First-principles data

Compound  Symmetry  Case  Theory  Remark  Result
MnLa₂SbO₇  Imma  -  r2SCAN+U  has imaginary modes; without LO-TO splitting  highest Γ-point phonon frequency 700 cm-1
zinc-blende GeSi  F-43m  holes  HSE06 + SOC  -  peak τ-scaled power factor σS²/τ at 300 K 9.4 ×10¹⁰ W/(m K² s); peak τ-scaled power factor σS²/τ at 600 K 33 ×10¹⁰ W/(m K² s); peak τ-scaled power factor σS²/τ at 900 K 64 ×10¹⁰ W/(m K² s)
C₁₁H₁₁NO₅Zn  P2₁  -  r2SCAN+rVV10  -  mean atomic volume 9.6 Å^3/atom
InPSeS₃  P1  electron transport  r2SCAN + SOC  -  thermoelectric power at 300 K and a carrier density of 1e+18 cm⁻³ -528 uV/K; thermoelectric power at 300 K and a carrier density of 1e+19 cm⁻³ -332 uV/K; thermoelectric power at 300 K and a carrier density of 1e+20 cm⁻³ -158 uV/K; thermoelectric power at 300 K and a carrier density of 1e+21 cm⁻³ -65 uV/K
potassium tetrafluoroindate  Cmcm  -  r2SCAN  -  mass per unit volume 3.66 g/cm3; formation energy ΔE_cp relative to the most competing phases 9 meV atom⁻¹; energy of cohesion 4.06 eV per atom
P6/mmm TaB2(10-11) on P63/mmc WSe2(0001)  -  -  r2SCAN+rVV10  this method failed a lab check: work of separation  work of separation 0.609 J m⁻²
ZnCu₂SiTe₃S  Cm  -  r2SCAN  -  bulk elastic modulus 62 GPa
Na3La2UTe6  C2/m  -  r2SCAN+rVV10  -  E_form -1.48 eV per atom
Pd₃MgO₆  Cmmm  temperature: 300  Boltzmann equation in PET-MAD, on a structure that the potential relaxed and DFT didn't  -  average phonon thermal conductivity at 300 K from Boltzmann transport with an ML potential 18.31 W/mK; κ_ph at 300 K along the most thermally conductive direction, from the BTE using a machine learning potential (MLP) 23.28 W/mK; lowest principal lattice thermal conductivity (LTC) at 300 K from a phonon BTE calculation with a machine learning potential (MLP) 12.90 W/mK; κ_L,max/κ_L,min at 300 K (MLIP, BTE) 1.80; isotropic average of κ_l at 300 K in the absence of isotopic disorder (MLFF-based Boltzmann transport calculation) 18.86 W/mK; mode-averaged relative phonon linewidth ⟨Γ/ω⟩ (MLFF + BTE, 300 K) 1.87 %
GeNTe  Cm  -  r2SCAN+rVV10  -  band gap pressure coefficient -258 meV/GPa; calculated band gap volume deformation potential 2.33 eV; bulk modulus of elasticity 9.0 GPa
CoZnSi₂O₆  C2/c  absolute temperature 300 K  r2SCAN+U  -  median mean free path of heat-carrying phonons 35 nm; median velocity of the phonons responsible for heat conduction 3.4 km/s; median lifetime of heat-carrying phonons 9.3 ps
Y2Au3Si2  C2/m  -  r2SCAN  -  elastic stiffness C46 8.0 GPa